First-principles data

[r2SCAN+rVV10] Ga5AlN2P4 (space group Cm), O substituting for N (site 1 of 2), 1 in 6: theoretical max. energy gap near EF = 0.672 eV, theoretical highest occupied to lowest unoccupied eigenvalue gap = 0.000 eV
[HSE06] barite-type barium fluoroberyllate: electronic part of the relative permittivity (εel) = 2.15, refraction index = 1.47, birefringence δ = 0.014, sub-bandgap reflectance = 0.036, electronic polarizability volume = 5.45 Å³ per formula unit [measured: BaBeF4 (phase not stated): refractive index 1.456 (at 589 nm, middle principal value)]
[HSE06] indium antimonide (100) (F-43m)/HgCdTe2 (001) (P-4m2) [zincblende (100)] stack (remark: not checked against measurements): Ev(InSb) - Ev(HgCdTe2) = 0.26 eV, Ec(InSb) - Ec(HgCdTe2) = -0.11 eV
[r2SCAN+U] Ba2FeTaO6 (space group Fm-3m), (111) surface, ending in half a plane of Fe over BaO3: occupied surface-state energy relative to the VBM = 0.28 eV, depth of empty surface states below the conduction band minimum = 0.80 eV, direction-averaged surface stress (tensile positive) = -1.7 N/m
[r2SCAN+rVV10] platinum ditelluride (0001) (P-3m1) on aluminum nitride (0001)A (P63mc): shortest interfacial contact distance = 2.01 Å, interfacial dipole = -0.21 eV
[r2SCAN] Mg2GaAl (space group P4/mmm): magnesium electric field gradient (Vzz) = 0.19 ×10²¹ V/m², electric field gradient asymmetry η at the magnesium nucleus = 0.82, Mg quadrupolar coupling constant CQ (absolute value) = 0.927 MHz, Mg NQR frequency ν_NQR (highest line) = 0.252 MHz, gallium electric field gradient (Vzz) = -1.70 ×10²¹ V/m², electric field gradient asymmetry η at the gallium nucleus = 0.00
[r2SCAN + spin-orbit coupling] Na3Mn(CO3)(PO4) (space group P21/m): MAE per unit volume = 0.013 MJ/m³, MAE = 0.013 meV per magnetic atom
[r2SCAN] ScNbGaC (space group P-6m2): per-atom electron population of the occupied Ga(4p) states = 2.2, band center ε_4p − EF of occupied Ga states = -2.13 eV, per-atom electron population of the occupied C(2p) states = 3.3, band center ε_2p − EF of occupied C states = -3.28 eV
[rVV10] TaMoS4 (space group P1), neutral vacant tantalum site, supercell size: 36 atoms: density of electronic states g(E) within roughly 0.4 eV on either side of the Fermi level = 0.544 states/eV per atom
[r2SCAN+rVV10] InSb2Se3 (space group P-3m1): phonon contribution to the Helmholtz free energy (T = 50 K) = 19 meV/atom, phonon contribution to the Helmholtz free energy (T = 100 K) = 12 meV/atom, phonon contribution to the Helmholtz free energy (T = 200 K) = -17 meV/atom, phonon contribution to the Helmholtz free energy (T = 298 K) = -58 meV/atom, phonon contribution to the Helmholtz free energy (T = 600 K) = -226 meV/atom, phonon contribution to the Helmholtz free energy (T = 1000 K) = -510 meV/atom
[r2SCAN] Rb2Pt(IO3)6 (space group R-3): rubidium electric field gradient (Vzz) = 3.61 ×10²¹ V/m², electric field gradient asymmetry η at the rubidium nucleus = 0.00, Rb quadrupolar coupling constant CQ (absolute value) = 11.7 MHz, Rb NQR frequency ν_NQR (highest line) = 5.83 MHz, iodine electric field gradient (Vzz) = -54.7 ×10²¹ V/m², electric field gradient asymmetry η at the iodine nucleus = 0.32
[r2SCAN] Y6Cu5Al (space group Cmmm): second-order elastic constant C44 = 27.7 GPa, second-order elastic constant C55 = 41.8 GPa, second-order elastic constant C66 = 30.5 GPa